[r2SCAN] SnZnTeO₆ (P321, #150): heat of formation = -1.48 eV atom⁻¹
[LDA] SnAsSe (Pnna, #52): heat of formation = -0.13 eV atom⁻¹
[r2SCAN+rVV10] Sn₂AgSeS₃ (R3̄m, #166): heat of formation = -0.38 eV atom⁻¹
[revTPSS] NbRhZn intermetallic (I4mm, #107) (remark: doubtful: it includes the strain energy of another functional's geometry): heat of formation = -0.29 eV atom⁻¹